DFT results

Mo3GdBaKO12 (Cc) was studied in r2SCAN+U, with HSE06's ε∞, where its largest longitudinal piezoelectric voltage coefficient equals 26.8 mV m/N, its largest coupling of a longitudinal thickness vibration equals 0.4 %, its largest coupling of a shear thickness vibration equals 0.4 % and its largest harvesting figure e31,f²/ε equals 0.2 GPa. Within r2SCAN+U, with HSE06's ε∞, Li6Mg3CrSi2O12 (P1) is found to have a largest longitudinal piezoelectric voltage coefficient of 171.4 mV m/N, a largest coupling of a longitudinal thickness vibration of 14.1 %, a largest coupling of a shear thickness vibration of 17.2 % and a largest harvesting figure e31,f²/ε of 13.2 GPa.